First-principles data

When RbCaIrH6 (space group F-43m) is calculated with r2SCAN, the n-type DOS effective mass is 1.4 m_0, the N_c at 300 K is 4.4e+19 cm^-3, the energy separation to the next conduction band is 1.46 eV and the energy offset between the first and second valence bands is 0.00 eV.

We ran r2SCAN+U on SrFeSn(PO4)3 (space group R-3) and found that its n-type DOS effective mass is 44 m_0, its N_c at 300 K is 7.3e+21 cm^-3, its energy separation to the next conduction band of the same spin is 0.00 eV, its m_h is 13 m_0, its hole density-of-states effective mass is 16 m_0 and its effective valence band density of states (300 K) is 1.6e+21 cm^-3.

We ran r2SCAN+rVV10 on YAgNpS4 (space group Imma, No. 74) and found that its n-type DOS effective mass is 5.4 m_0, its N_c at 300 K is 3.2e+20 cm^-3, its energy separation to the next conduction band of the same spin is 0.09 eV, its m_h is 3.5 m_0, its hole density-of-states effective mass is 4.8 m_0 and its effective valence band density of states (300 K) is 2.6e+20 cm^-3.

When C20H42S2 (space group P-1, No. 2) is calculated with r2SCAN+rVV10, the n-type DOS effective mass is 2.6 m_0, the N_c at 300 K is 1e+20 cm^-3, the energy separation to the next conduction band is 0.19 eV, the m_h is 5.7 m_0, the hole density-of-states effective mass is 3.4 m_0 and the effective valence band density of states (300 K) is 1.6e+20 cm^-3.

We ran r2SCAN+U on FrNiNbO2F4 (space group C2, No. 5) and found that its n-type DOS effective mass is 4.9 m_0, its N_c at 300 K is 2.7e+20 cm^-3, its energy separation to the next conduction band of the same spin is 0.00 eV, its m_h is 9.0 m_0, its hole density-of-states effective mass is 14 m_0 and its effective valence band density of states (300 K) is 1.3e+21 cm^-3.

When ZnSnO2 (space group C2/m, No. 12) is calculated with r2SCAN, the n-type DOS effective mass is 0.90 m_0, the N_c at 300 K is 2.1e+19 cm^-3, the energy separation to the next conduction band is 0.50 eV, the m_h is 3.0 m_0, the hole density-of-states effective mass is 7.7 m_0 and the effective valence band density of states (300 K) is 5.3e+20 cm^-3.

We ran r2SCAN+U on LiBiMnF6 (space group P-31c, No. 163) and found that its n-type DOS effective mass is 0.98 m_0, its N_c at 300 K is 2.4e+19 cm^-3, its energy separation to the next conduction band of the same spin is 0.65 eV, its m_h is 7.5 m_0, its hole density-of-states effective mass is 8.8 m_0 and its effective valence band density of states (300 K) is 6.6e+20 cm^-3.

When C10H8Cl2CoN2 (space group P-1, No. 2) is calculated with r2SCAN+rVV10, the n-type DOS effective mass is 6.0 m_0, the N_c at 300 K is 3.7e+20 cm^-3, the energy separation to the next conduction band of the same spin is 0.01 eV, the energy separation to the opposite-spin conduction band minimum is 0.14 eV, the m_h is 39 m_0 and the hole density-of-states effective mass is 13 m_0.

When fluoborite (Mg3(BO3)F3) is calculated with r2SCAN, the n-type DOS effective mass is 0.52 m_0, the N_c at 300 K is 9.3e+18 cm^-3, the energy separation to the next conduction band is 1.75 eV, the m_h is 47 m_0, the hole density-of-states effective mass is 37 m_0 and the effective valence band density of states (300 K) is 5.6e+21 cm^-3.

When NaNp2F9 (space group Pnma, No. 62) is calculated with r2SCAN, the n-type DOS effective mass is 8.2 m_0, the N_c at 300 K is 5.8e+20 cm^-3, the energy separation to the next conduction band of the same spin is 0.00 eV, the energy separation to the opposite-spin conduction band minimum is 0.96 eV, the m_h is 18 m_0 and the hole density-of-states effective mass is 12 m_0.